Calculated properties

compound & space group & case & theory & remark & result \\
\hline
SrLa2O4 & Cmcm & electrons & r²SCAN+SOC & - & peak τ-scaled power factor σS²/τ at room temperature 4.5 ×10¹⁰ W/(m K² s); peak τ-scaled power factor σS²/τ at 600 K 12 ×10¹⁰ W/(m K² s); peak τ-scaled power factor σS²/τ at 900 K 21 ×10¹⁰ W/(m K² s) \\
hexagonal BeS & P6$_{3}$mc & - & r2SCAN meta-GGA & - & high-frequency edge of the phonon DOS 674 cm^-1; highest LO phonon frequency at Γ 674 cm^-1; DOS-weighted average phonon frequency ω$_{av}$ 406 cm^-1; Debye characteristic temperature from the first moment of the phonon spectrum 778 K; max. phononic bandgap width 125 cm^-1; phonon zero-point energy E$_{ZP}$ 75.4 meV per atom \\
tetragonal AgMgInF$_{6}$ & P4$_{2}$nm & electron transport & HSE06+SOC & - & thermoelectric power at room temperature and a carrier density of 1e+18 cm⁻³ -410 uV/K; thermoelectric power at room temperature and a carrier density of 1e+19 cm⁻³ -219 uV/K; thermoelectric power at room temperature and a carrier density of 1e+20 cm⁻³ -71 uV/K \\
WSi$_{2}$(110) [I4/mmm] on a PdS$_{2}$(001) [Pbca] substrate & - & - & r²SCAN+rVV10 with HSE06 band edges & this method failed a lab check: a barrier's change between two metals on one substrate & n-type SBH 0.43 eV; p-type SBH 0.48 eV \\
orthorhombic Sc$_{2}$Mo$_{3}$O$_{12}$ & Pbcn & scandium on the molybdenum site, 8d site (0.14, 0.4, 0.38) & r²SCAN with HSE06 band edges & - & triple acceptor level (3−/2−) above E$_{v}$ 3.34 eV; triple acceptor level (3−/2−) below E$_{c}$ 1.80 eV \\
monoclinic Sn$_{3}$S$_{2}$Br$_{2}$ & C2/m & - & r²SCAN+rVV10 & - & hull distance 40 meV per atom; energy of cohesion 3.40 eV per atom; mass density 4.86 g/cm3; formation energy per atom including spin-orbit coupling -0.603 eV per atom \\
Bi14O16(SeO4)5 & C2 & interstitial O & DD-RSH-CAM & - & donor level (0/1+) above E$_{v}$ 1.79 eV; donor level (0/1+) below E$_{c}$ 2.95 eV; transition level (2−/0) above E$_{v}$ 2.29 eV; transition level (2−/0) below E$_{c}$ 2.45 eV \\
Sr2Pd3Sn4Bi & P-4m2 & - & r2SCAN meta-GGA & - & ρλ along the worst axis 46.8 ×10⁻¹⁶ Ω m² \\
NaMnFe3W2O12 & R3 & - & r²SCAN+U & - & highest magnetic moment on any atom 4.24 Bohr magnetons; magnetic polarization J 0.00 T; energy change from FM to the most stable non-FM ordering -185 meV per magnetic atom \\
monoclinic CsAl$_{3}$S$_{5}$ & P2$_{1}$/c & - & r²SCAN+rVV10 & - & EFG tensor eigenvalue V$_{zz}$ for Cs 4.77 ×10²¹ V/m²; asymmetry parameter of the electric field gradient at Cs 0.63; size of the Cs NMR quadrupolar coupling C$_{Q}$ 0.396 MHz; highest NQR transition frequency for Cs 0.081 MHz \\
GaGeTe on MoO3 & - & - & r²SCAN+rVV10 & unreliable, as it has next to no gap & interlayer adhesion energy 13.5 meV/Å^2; interlayer spacing 3.13 Å \\
hexagonal TiMoSi & P-62m & - & r²SCAN-L & - & calculated band gap 0.00 eV \\
triclinic Hf$_{2}$ON$_{2}$ & P1 & sulfur substitutional on nitrogen, 1a position with (x, y, z) = (0.5, 0.26, 0.03) & HSE06 hybrid DFT & - & transition level (1−/1+) above E$_{v}$ 2.96 eV; transition level (1−/1+) below E$_{c}$ 0.19 eV \\
ScP$_{0.75}$V$_{0.25}$O$_{4}$ & I4$_{1}$/amd & statistically disordered mixed crystal & r2SCAN meta-GGA & - & formation energy per atom -3.15 eV per atom \\
half-Heusler ScNiSb & - & - & r2SCAN meta-GGA & - & implicit (volume expansion) part of the temperature derivative of the energy gap at room temperature -0.01 meV/K; lattice expansion contribution to the zero-point renormalization of the band gap -2 meV; thermal expansion contribution to the band gap renormalization at room temperature (including zero-point expansion) -5 meV \\
TiAl(001) [P4/mmm]/PtTe$_{2}$(0001) [P-3m1] junction & - & - & r²SCAN+rVV10 & - & work of separation (WoS) 2.40 J/m²; minimum interfacial distance 2.63 Å; Φ(TiAl) − Φ(PtTe$_{2}$) 0.21 eV \\
C30H22N4O8 & P-1 & - & r²SCAN+rVV10 & - & hull distance 215 meV per atom; energy of cohesion 5.32 eV per atom; mass density 1.59 g/cm3 \\
Sc5Sn3P & P63/mcm & - & r2SCAN meta-GGA & - & EFG tensor eigenvalue V$_{zz}$ for Sn 13.3 ×10²¹ V/m²; asymmetry parameter of the electric field gradient at Sn 0.49; EFG tensor eigenvalue V$_{zz}$ for P 1.28 ×10²¹ V/m²; asymmetry parameter of the electric field gradient at P 0.00 \\
orthorhombic La$_{4}$CuSi$_{3}$ & Pmm2 & - & r2SCAN meta-GGA & - & Cu–Si nearest-neighbor distance 2.43 Å; smallest silicon–silicon separation d$_{min}$ 2.52 Å; La–Cu nearest-neighbor distance 3.12 Å; La–Si nearest-neighbor distance 3.15 Å \\
SrPtAuZn & R3m & - & DFT (PBEsol) & without LO-TO splitting & highest Γ-point phonon frequency 200 cm^-1 \\
monoclinic Ce$_{2}$Th$_{3}$PaP$_{6}$ & C2/m & - & r2SCAN meta-GGA & - & density of states at the Fermi energy including spin-orbit interaction 0.78 per eV per atom \\
trigonal ordered Ba$_{0.5}$Sr$_{0.5}$AgZn & P-3m1 & - & r2SCAN meta-GGA & - & ρλ along the worst axis 32.0 ×10⁻¹⁶ Ω m² \\
double perovskite Ca$_{2}$FeOsO$_{6}$ & P2$_{1}$/c & - & r²SCAN+U & - & hull distance 0.0 meV per atom; mass density 6.16 g/cm3; formation energy per atom including spin-orbit coupling -2.315 eV per atom \\
tetragonal Fe$_{7}$Co & I4/mmm & - & BEEF-vdW & - & mean density of states in a window of roughly ±0.4 eV centred on E$_{F}$ 0.809 states/eV per atom; spin polarization P close to the Fermi level 17.95 %; max. atomic spin moment m$_{s}$ 2.421 Bohr magnetons \\
rhombohedral Rb$_{3}$(B$_{12}$H$_{12}$)Cl & R-3m & electron transport & HSE06+SOC & - & thermoelectric power at 600 K and a carrier density of 1e+18 cm⁻³ -480 uV/K; thermoelectric power at 600 K and a carrier density of 1e+19 cm⁻³ -285 uV/K; thermoelectric power at 600 K and a carrier density of 1e+20 cm⁻³ -115 uV/K \\
LaOI on PtSe2 & - & - & r²SCAN+rVV10 & - & interlayer adhesion energy 11.6 meV/Å^2; interlayer spacing 3.64 Å; interfacial dipole -0.128 eV \\
tetragonal ordered Ca$_{4}$Sb$_{0.5}$As$_{2.5}$ & I-4 & - & r²SCAN+rVV10 & - & ρλ along the worst axis 36.3 ×10⁻¹⁶ Ω m² \\
monoclinic Mg$_{4}$Pd$_{2}$Ga$_{3}$ & C2/m & - & r2SCAN meta-GGA & metallic, and in good metals electrons carry most of the heat & bulk/shear modulus ratio 1.93; compressional wave velocity 4.83 km s⁻¹; sound velocity v$_{T}$ (shear mode) 2.67 km s⁻¹; Debye-averaged speed of sound 2.98 km s⁻¹; θ$_{Debye}$ 340 K; minimum lattice thermal conductivity 0.83 W m-1 K-1 \\
orthorhombic Mo$_{5}$Ni$_{6}$Al & Immm & - & DFT (PBEsol) & - & calculated band gap 0.00 eV \\
Ni3InN & Pm-3m & (110) surface, ending in half a plane of Ni over NiInN & r2SCAN meta-GGA & - & displacement of surface nickel atoms away from the middle of the slab -0.36 Å \\
2H-MoS2 & P63/mmc & Cu on Mo's site & HSE06 hybrid DFT & - & acceptor level (1−/0) above E$_{v}$ 0.44 eV; acceptor level (1−/0) below E$_{c}$ 1.01 eV; double acceptor level (2−/1−) above E$_{v}$ 1.11 eV; double acceptor level (2−/1−) below E$_{c}$ 0.34 eV \\
trigonal Sr$_{4}$Ru$_{2}$O$_{9}$ & P321 & - & r2SCAN meta-GGA & - & magnetization M 0.00 Bohr magnetons per atom \\